DFT results

r²SCAN predicts that the (111) surface of Mg3MnNi2 (Fd-3m) (outermost layer half a plane of Mn, subsurface 3 Mg) has a work function of 3.4 eV.

r²SCAN gives Sc8CO3N4 (R-3m) a calculated band gap of 0.0 eV.

HSE gives BiCdS2Br (C2/m) an electronic permittivity of 7.08, a refractive index of 2.66, a birefringence of 0.419, a reflectance below the gap of 0.206 and an electronic polarisability of 20.3 Å³ per formula unit.

r²SCAN gives BaInSi (Imma) a bulk modulus of 43 GPa.

GGA-PBEsol predicts that OsIn3 (P4_2/mnm) has a volume of 22 Å³/atom.

HSE predicts that the Ge–vacancy complex (Ge(Zr)–v(Zr)) in monoclinic ZrO2 (remark: Ge_Zr–v_Zr(-6) may not be converged) has a metastable transition level above valence band (-5/-6) of 4.36 eV and a metastable transition level below conduction band (-5/-6) of 0.85 eV.

HSE gives ordered LaZnAl0.75In0.25 (Pm) (uniaxial [100] strain of -2.25%, laterally clamped) a calculated band gap of 0.0 eV.

r2SCAN+rVV10 gives C8H8Cl2O4S (P-1) an energy above hull of 295 meV/atom, a cohesive energy of 4.60 eV/atom and a density of 1.80 g/cm³.